According to r²SCAN+D3(BJ)-ATM, Mg4ZnSn3 (No. 123) has a unit-cell volume of 172.8 Å³ and a number of atoms in the cell of 8.

According to PBEsol, Ca2HfZrSb3P (No. 6) has a conventional cell volume of 201.9 Å³ and a number of formula units Z of 1.

At the PBEsol level, Zn3SeTe2 (No. 164) shows a cell volume (6 atoms) of 126.8 Å³.

According to PBEsol, VNbO4 (Cmmm) has a cell volume of 129.7 Å³, a number of formula units Z of 2 and a volume per atom of 10.81 Å³.

According to PBE+D3(BJ), MgSnO2 (No. 99) has a unit cell volume (Z = 1) of 68.35 Å³.

According to vdW-DF2, HgMoF6 (No. 194) has a unit-cell volume (16 atoms) of 303.0 Å³.

At the PBEsol level, RaP2O6 (No. 162) shows a unit-cell volume of 109.2 Å³, a number of formula units Z of 1 and a volume per atom of 12.13 Å³.

At the PET-OMAD-S (machine-learned potential) level, Ga5AlP6 (No. 1) shows a cell volume V (12 atoms) of 242.0 Å³.